Computed values

compound  space group  functional  remark  result
calcium hafnium sulfide (Ca2HfS4)  Pbam, No. 55  PET-OMAD-S (machine-learned potential)  -  cell volume (Z = 2) 306.0 Å³
Ti-Pt compound Ti3Pt4  I4/mmm, No. 139  MEAM (force field)  -  cell volume (Z = 2) 220.8 Å³; volume per atom 15.77 Å³
MgTi2Au  P42/mmc  r²SCAN  -  cell volume 136.6 Å³; number of atoms in the cell 8; volume per atom 17.07 Å³
Ca-Bi compound CaBi2  Cmcm, No. 63  BLYP  -  cell volume 406.7 Å³; number of atoms in the cell 12; volume per atom 33.89 Å³
barium bismuth oxide (Ba3Bi4O)  P21/c, No. 14  r2SCAN+rVV10  -  cell volume (Z = 4) 1137 Å³
Sn2In2CuAgS8  Imm2, No. 44  r²SCAN  -  cell volume (28 atoms) 608.7 Å³
Pt-Al compound Pt2Al3  P-3m1, No. 164  r²SCAN  -  cell volume 79.60 Å³; number of atoms in the cell 5
antiperovskite ZnFe3C  -  HISS  -  cell volume (Z = 1) 63.11 Å³
Cd5PbTe3S3  P1, No. 1  GGA-PBEsol  -  cell volume 361.8 Å³; number of atoms in the cell 12
rubidium cerium sulfide (Rb2Ce2S5)  Cmce, No. 64  r2SCAN+rVV10  -  cell volume 946.4 Å³; number of atoms in the cell 36
Y2CrO6  C2/c  r²SCAN  -  cell volume (36 atoms) 441.4 Å³
Sc2B3N5  R3m  PET-OMAD-S (machine-learned potential)  -  cell volume (hexagonal axes, Z = 3) 263.9 Å³
titanium iridium silicide (TiIrSi2)  Pmc21, No. 26  HSE03  -  cell volume 112.0 Å³; number of atoms in the cell 8
Zn2Ge2P3Bi  C2, No. 5  r2SCAN+SOC  -  cell volume 357.5 Å³; number of atoms in the cell 16
SiO2  P6322  GGA-PBEsol  -  cell volume (Z = 4) 190.7 Å³
BiSbO3  Pna21, No. 33  r²SCAN  -  cell volume 354.6 Å³; number of formula units Z 4
AcSrO2I  I4mm, No. 107  HSE  -  cell volume 260.1 Å³; number of formula units Z 2
Zr-Co-Au compound Zr2Co2Au  P4/mbm, No. 127  r²SCAN  -  cell volume 159.6 Å³; number of formula units Z 2
hcp Li  -  GGA-PBEsol  -  cell volume (2 atoms) 40.13 Å³
Sn2Si3Ge2C  Pm, No. 6  N12  -  cell volume 165.5 Å³; number of atoms in the cell 8
lead mercury sulfide (Pb3HgS4)  P-43m, No. 215  PET-OMAD-S (machine-learned potential)  -  cell volume (Z = 1) 257.4 Å³
lanthanum aluminum selenide (LaAlSe2)  Pmn21, No. 31  GGA-PBEsol  -  cell volume 187.1 Å³; number of formula units Z 2
potassium copper fluoride (K4CuF5)  R-3m, No. 166  r2SCAN+rVV10  -  cell volume (hexagonal axes) 564.6 Å³; number of formula units Z 3
cubic HfPbO3  Pm-3m, No. 221  vdW-DF-C09  -  cell volume 70.29 Å³; number of atoms in the cell 5
AlBiSb2S6  R3m, No. 160  PET-OMAD-S+D3(BJ) (machine-learned potential)  -  cell volume (hexagonal axes, Z = 3) 635.3 Å³; volume per atom 21.18 Å³
tin germanide (SnGe)  P-3m1, No. 164  SevenNet-0 (machine-learned potential)  -  cell volume 120.4 Å³; number of formula units Z 2
barium titanium tin oxide (Ba3TiSn2O9)  P-3m1, No. 164  r2SCAN+D3(BJ)-ATM  -  cell volume 203.2 Å³; number of atoms in the cell 15
SnCdCuAgSe4  I-4, No. 82  GGA-PBEsol  -  cell volume 409.7 Å³; number of formula units Z 2
La-Al compound LaAl8  I4/mmm, No. 139  r²SCAN  -  cell volume (18 atoms) 339.7 Å³
Mn-Pt-Zn compound Mn2PtZn  P4mm, No. 99  MACE-MPA-0 (machine-learned potential)  not the ground state; doubtful: it relaxed to a cell whose proportions differ from the given one's by over 8%  cell volume 54.09 Å³; number of atoms in the cell 4
Fe8SbAs2P  Imm2, No. 44  GGA-PBEsol  -  cell volume 303.0 Å³; number of atoms in the cell 24; volume per atom 12.62 Å³
strontium tantalum niobium oxide (Sr4TaNbO9)  P3c1, No. 158  PET-OMat-S (machine-learned potential)  -  cell volume 472.4 Å³; number of atoms in the cell 30